DFT results

Fe<sub>3</sub>AlSi<sub>2</sub> (space group #123) / r2SCAN / isochoric heat capacity (50 K): 7.2 J/(mol K) / isochoric heat capacity (100 K): 43.2 J/(mol K) / isochoric heat capacity (200 K): 102.0 J/(mol K) / isochoric heat capacity (298 K): 124.8 J/(mol K) / isochoric heat capacity (600 K): 142.8 J/(mol K) / isochoric heat capacity (1000 K): 147.0 J/(mol K)
Na<sub>4</sub>CuAuAs<sub>2</sub> (space group #12) / r2SCAN / isochoric heat capacity (50 K): 76.8 J/(mol K) / isochoric heat capacity (100 K): 144.8 J/(mol K) / isochoric heat capacity (200 K): 182.4 J/(mol K) / isochoric heat capacity (298 K): 191.2 J/(mol K) / isochoric heat capacity (600 K): 197.6 J/(mol K) / isochoric heat capacity (1000 K): 199.2 J/(mol K)